DFT results

Calculations on KCoTe2 [R3m] (on the lattice of KCoSe2) with r2SCAN (remark: without LO-TO splitting) yield a top optical phonon of 296 cm-1.
With r2SCAN shifted to the HSE06 gap with spin–orbit coupling, we obtain for Ba2BiAlSe5 [No. 36] a refractive index at 589 nm (along a) of 3.41, a refractive index at 589 nm (along b) of 3.26 and a refractive index at 589 nm (along c) of 3.15.
Calculations on Sr3CaAg [No. 8] with r2SCAN yield a volume of 44 Å³/atom.
With PBEsol, we obtain for YZn2AlSi [No. 44] a lowest optical phonon at the zone centre (negative if imaginary) of 98.88 cm⁻¹, an electron-phonon coupling constant λ of 0.348 and an electrons' mean free path at 300 K of 7.685 nm.
Calculations on Mg6PtAg2 [No. 164] with r2SCAN yield a colour CIELAB (L*) of 92, a colour CIELAB (a*) of -1, a colour CIELAB (b*) of 2 and a colour CIELAB (C*) of 2.
Calculations on AgNCO [No. 8] with SOGGA (remark: doubtful: it includes the strain energy of another functional's geometry) yield an energy of formation of 0.4 eV/atom.
With PBEsol, we obtain for Sr2CuZn [R3m] (remark: without LO-TO splitting) a top optical phonon of 179 cm-1.
With r2SCAN shifted to the HSE06 gap, we obtain for Ba3PbZr2O9 [No. 164] a refractive index at long wavelengths of 2.06, an electronic permittivity of 4.22, a refractive index at 589 nm of 2.10, a birefringence at long wavelengths of 0.001, a birefringence at 589 nm of 0.002 and a Abbe number of 32.